Computed values

Li2NbO2N [#15] / DFT (r2SCAN) / electron DOS effective mass 0.66 m₀ / effective density of states in the conduction band at room temperature 1.4e+19 cm⁻³ / energy separation to the next conduction band 1.32 eV / hole effective mass 0.79 m₀ / effective hole mass for density of states calculations 2.7 m₀ / 300 K effective density of valence-band states N_V 1.1e+20 cm⁻³